DFT results

We ran HSE06 on 3R-silver gallium oxide and found that its lattice thermal conductivity along a at 300 K by the Boltzmann equation in HSE06 is 18.93 W/(m K), its lattice thermal conductivity along b at 300 K by the Boltzmann equation in HSE06 is 18.93 W/(m K), its lattice thermal conductivity along c at 300 K by the Boltzmann equation in HSE06 is 28.34 W/(m K), its free path beyond which half of the heat is carried at 300 K by the Boltzmann equation in HSE06 is 45.0 nm, its mean lattice thermal conductivity with one isotope of each element at 300 K by the Boltzmann equation in HSE06 is 22.34 W/(m K) and its share of the heat-carrying phonons' scattering that is by four-phonon collisions at 300 K by the Boltzmann equation in HSE06 is 14.2 %. We ran HSE06 on Mg2InSbN4 [Pmn21] and found that its lattice thermal conductivity along a at 300 K by the Boltzmann equation in HSE06 is 62.60 W/(m K), its lattice thermal conductivity along b at 300 K by the Boltzmann equation in HSE06 is 39.13 W/(m K), its lattice thermal conductivity along c at 300 K by the Boltzmann equation in HSE06 is 49.85 W/(m K), its free path beyond which half of the heat is carried at 300 K by the Boltzmann equation in HSE06 is 301.7 nm, its mean lattice thermal conductivity with one isotope of each element at 300 K by the Boltzmann equation in HSE06 is 51.85 W/(m K) and its share of the heat-carrying phonons' scattering that is by four-phonon collisions at 300 K by the Boltzmann equation in HSE06 is 3.1 %. We ran HSE06 on Ca2Sn3O8 [C2/m] and found that its lattice thermal conductivity along a at 300 K by the Boltzmann equation in HSE06 is 7.86 W/(m K), its lattice thermal conductivity along b at 300 K by the Boltzmann equation in HSE06 is 11.17 W/(m K), its lattice thermal conductivity along c at 300 K by the Boltzmann equation in HSE06 is 12.58 W/(m K), its free path beyond which half of the heat is carried at 300 K by the Boltzmann equation in HSE06 is 64.7 nm, its mean lattice thermal conductivity with one isotope of each element at 300 K by the Boltzmann equation in HSE06 is 10.41 W/(m K) and its share of the heat-carrying phonons' scattering that is by four-phonon collisions at 300 K by the Boltzmann equation in HSE06 is 3.2 %. We ran HSE06 on LiAlGeSi6As2 [P3m1] and found that its lattice thermal conductivity along a at 300 K by the Boltzmann equation in HSE06 is 36.49 W/(m K), its lattice thermal conductivity along b at 300 K by the Boltzmann equation in HSE06 is 36.49 W/(m K), its lattice thermal conductivity along c at 300 K by the Boltzmann equation in HSE06 is 4.44 W/(m K), its free path beyond which half of the heat is carried at 300 K by the Boltzmann equation in HSE06 is 101.3 nm, its mean lattice thermal conductivity with one isotope of each element at 300 K by the Boltzmann equation in HSE06 is 27.00 W/(m K) and its share of the heat-carrying phonons' scattering that is by four-phonon collisions at 300 K by the Boltzmann equation in HSE06 is 9.1 %.